Simulation summary

Q: What does DFT-r2SCAN give for Pd₃Al (I4/mcm)?
A: The unscreened intraband plasma energy is 4.79 eV, the lowest bare plasma energy over all polarisations is 4.66 eV, the plasmonic FOM (−Re ε/Im ε) at 633 nm is 0.14, the percentage of solar radiation absorbed by an opaque slab is 38 %, the visible light transmittance of a 10 nm film is 19 % and the width of the hyperbolic region is 0.00 eV.

Q: What does DFT-r2SCAN give for Sc₂Fe₃Pt (P6₃/mmc)?
A: The unscreened intraband plasma energy is 3.00 eV, the first (lowest) plasmon energy is 12.29 eV, the plasmonic FOM (−Re ε/Im ε) at 633 nm is 0.33, the percentage of solar radiation absorbed by an opaque slab is 39 %, the visible light transmittance of a 10 nm film is 27 % and the width of the hyperbolic region is 0.00 eV.

Q: What does DFT-r2SCAN give for Ca₆AgZn₅ (Cmmm)?
A: The unscreened intraband plasma energy is 5.17 eV, the lowest bare plasma energy over all polarisations is 4.82 eV, the first (lowest) plasmon energy is 11.42 eV, the plasmonic FOM (−Re ε/Im ε) at 633 nm is 0.58, the percentage of solar radiation absorbed by an opaque slab is 29 % and the visible light transmittance of a 10 nm film is 46 %.

Task: estimate the DFT-r2SCAN result for Y₆CSe₃S₂ (C2/m).
Answer: unscreened intraband plasma energy 3.80 eV, lowest bare plasma energy over all polarisations 3.14 eV, first (lowest) plasmon energy 2.15 eV, photon-energy span of the clear window above the plasmon 0.00 eV, plasmonic FOM (−Re ε/Im ε) at 633 nm 0.37 and percentage of solar radiation absorbed by an opaque slab 53 %

Q: What does DFT-r2SCAN give for PdPt₇Bi₂P₂ (I4/mmm)?
A: The unscreened intraband plasma energy is 4.24 eV, the lowest bare plasma energy over all polarisations is 2.82 eV, the first (lowest) plasmon energy is 15.23 eV, the plasmonic FOM (−Re ε/Im ε) at 633 nm is 0.50, the percentage of solar radiation absorbed by an opaque slab is 33 % and the visible light transmittance of a 10 nm film is 23 %.

Q: What does DFT-r2SCAN give for ScMgGaAl (Pmmm)?
A: The unscreened intraband plasma energy is 5.22 eV, the first (lowest) plasmon energy is 14.24 eV, the percentage of solar radiation absorbed by an opaque slab is 41 %, the visible light transmittance of a 10 nm film is 15 %, the width of the hyperbolic region is 0.00 eV and the average interband ε₂ between 800 and 2500 nm is 20.

Task: estimate the DFT-r2SCAN result for Ni3S2 (R32).
Answer: unscreened intraband plasma energy 3.18 eV, first (lowest) plasmon energy 22.29 eV, plasmonic FOM (−Re ε/Im ε) at 633 nm 0.58, percentage of solar radiation absorbed by an opaque slab 38 %, visible light transmittance of a 10 nm film 30 % and width of the hyperbolic region 0.00 eV

Task: estimate the DFT-r2SCAN result for NbIrPd (Cmcm).
Answer: unscreened intraband plasma energy 4.45 eV, lowest bare plasma energy over all polarisations 2.86 eV, first (lowest) plasmon energy 13.10 eV, percentage of solar radiation absorbed by an opaque slab 41 %, visible light transmittance of a 10 nm film 14 % and width of the hyperbolic region 0.00 eV

Task: estimate the DFT-r2SCAN result for W₆Mo (R3̄).
Answer: unscreened intraband plasma energy 7.17 eV, lowest bare plasma energy over all polarisations 7.09 eV, first (lowest) plasmon energy 10.43 eV, percentage of solar radiation absorbed by an opaque slab 38 %, visible light transmittance of a 10 nm film 16 % and width of the hyperbolic region 0.00 eV

Task: estimate the r²SCAN+rVV10 result for AuBi₂ (P3̄m1).
Answer: unscreened intraband plasma energy 7.53 eV, lowest bare plasma energy over all polarisations 6.76 eV, first (lowest) plasmon energy 10.45 eV, plasmonic FOM (−Re ε/Im ε) at 633 nm 1.2, percentage of solar radiation absorbed by an opaque slab 16 % and visible light transmittance of a 10 nm film 16 %

Q: What does DFT-r2SCAN give for DyMg₂Cu₉ (P6₃/mmc)?
A: The unscreened intraband plasma energy is 4.54 eV, the lowest bare plasma energy over all polarisations is 3.59 eV, the first (lowest) plasmon energy is 10.09 eV, the plasmonic FOM (−Re ε/Im ε) at 633 nm is 1.6, the percentage of solar radiation absorbed by an opaque slab is 22 % and the visible light transmittance of a 10 nm film is 38 %.

Q: What does DFT-r2SCAN give for ScAg₄In (P6/mmm)?
A: The unscreened intraband plasma energy is 5.14 eV, the lowest bare plasma energy over all polarisations is 4.21 eV, the first (lowest) plasmon energy is 9.55 eV, the plasmonic FOM (−Re ε/Im ε) at 633 nm is 0.84, the percentage of solar radiation absorbed by an opaque slab is 33 % and the visible light transmittance of a 10 nm film is 45 %.

Q: What does DFT-r2SCAN give for Sr₂RhPtAl₄ (Amm2)?
A: The unscreened intraband plasma energy is 4.18 eV, the lowest bare plasma energy over all polarisations is 2.99 eV, the first (lowest) plasmon energy is 13.47 eV, the plasmonic FOM (−Re ε/Im ε) at 633 nm is 0.58, the percentage of solar radiation absorbed by an opaque slab is 41 % and the visible light transmittance of a 10 nm film is 47 %.

Q: What does DFT-r2SCAN give for AgS (P63/mmc)?
A: The unscreened intraband plasma energy is 3.10 eV, the lowest bare plasma energy over all polarisations is 0.99 eV, the first (lowest) plasmon energy is 1.66 eV, the photon-energy span of the clear window above the plasmon is 0.00 eV, the percentage of solar radiation absorbed by an opaque slab is 64 % and the visible light transmittance of a 10 nm film is 77 %.

Q: What does DFT-r2SCAN give for La₆In₅Sn (Cmmm)?
A: The unscreened intraband plasma energy is 2.94 eV, the lowest bare plasma energy over all polarisations is 2.83 eV, the first (lowest) plasmon energy is 11.66 eV, the plasmonic FOM (−Re ε/Im ε) at 633 nm is 0.34, the percentage of solar radiation absorbed by an opaque slab is 38 % and the visible light transmittance of a 10 nm film is 24 %.

Task: estimate the DFT-r2SCAN result for ordered Sc₃SiSe₁.₅S₀.₅ (C2/m).
Answer: unscreened intraband plasma energy 3.81 eV, lowest bare plasma energy over all polarisations 3.34 eV, first (lowest) plasmon energy 17.77 eV, percentage of solar radiation absorbed by an opaque slab 58 %, visible light transmittance of a 10 nm film 40 % and width of the hyperbolic region 0.00 eV

Q: What does DFT-r2SCAN give for Ni₂AuGa (P4/mmm)?
A: The unscreened intraband plasma energy is 2.50 eV, the lowest bare plasma energy over all polarisations is 2.30 eV, the first (lowest) plasmon energy is 14.52 eV, the plasmonic FOM (−Re ε/Im ε) at 633 nm is 0.39, the percentage of solar radiation absorbed by an opaque slab is 37 % and the visible light transmittance of a 10 nm film is 25 %.

Q: What does DFT-r2SCAN give for Ba₃Rh₂In₃ (Cmcm)?
A: The unscreened intraband plasma energy is 2.52 eV, the lowest bare plasma energy over all polarisations is 1.68 eV, the first (lowest) plasmon energy is 9.58 eV, the plasmonic FOM (−Re ε/Im ε) at 633 nm is 0.26, the percentage of solar radiation absorbed by an opaque slab is 42 % and the visible light transmittance of a 10 nm film is 32 %.

Q: What does DFT-r2SCAN give for Y2Au4Zn3 (Cmce)?
A: The unscreened intraband plasma energy is 3.60 eV, the lowest bare plasma energy over all polarisations is 3.34 eV, the first (lowest) plasmon energy is 11.90 eV, the plasmonic FOM (−Re ε/Im ε) at 633 nm is 0.62, the percentage of solar radiation absorbed by an opaque slab is 33 % and the visible light transmittance of a 10 nm film is 27 %.

Q: What does DFT-r2SCAN give for Ca₂In₈Bi (P4/mmm)?
A: The unscreened intraband plasma energy is 5.30 eV, the lowest bare plasma energy over all polarisations is 5.15 eV, the first (lowest) plasmon energy is 11.40 eV, the plasmonic FOM (−Re ε/Im ε) at 633 nm is 1.1, the percentage of solar radiation absorbed by an opaque slab is 22 % and the visible light transmittance of a 10 nm film is 20 %.

Task: estimate the DFT-r2SCAN result for Mn₂Ni₉In (P4/mmm).
Answer: unscreened intraband plasma energy 5.04 eV, lowest bare plasma energy over all polarisations 4.75 eV, first (lowest) plasmon energy 11.19 eV, plasmonic FOM (−Re ε/Im ε) at 633 nm 0.22, percentage of solar radiation absorbed by an opaque slab 36 % and visible light transmittance of a 10 nm film 19 %

Task: estimate the DFT-r2SCAN result for MnRh₂Ir (P4/mmm).
Answer: unscreened intraband plasma energy 5.17 eV, lowest bare plasma energy over all polarisations 4.73 eV, plasmonic FOM (−Re ε/Im ε) at 633 nm 0.58, percentage of solar radiation absorbed by an opaque slab 25 %, visible light transmittance of a 10 nm film 13 % and width of the hyperbolic region 0.00 eV

Q: What does DFT-r2SCAN give for YMgRh₄Al₂ (P4/mmm)?
A: The unscreened intraband plasma energy is 4.05 eV, the lowest bare plasma energy over all polarisations is 3.93 eV, the first (lowest) plasmon energy is 16.28 eV, the plasmonic FOM (−Re ε/Im ε) at 633 nm is 0.07, the percentage of solar radiation absorbed by an opaque slab is 45 % and the visible light transmittance of a 10 nm film is 28 %.

Task: estimate the r²SCAN+rVV10 result for Ba₅ScS₆ (C2/m).
Answer: unscreened intraband plasma energy 2.17 eV, lowest bare plasma energy over all polarisations 1.87 eV, first (lowest) plasmon energy 1.11 eV, photon-energy span of the clear window above the plasmon 1.93 eV, percentage of solar radiation absorbed by an opaque slab 79 % and visible light transmittance of a 10 nm film 95 %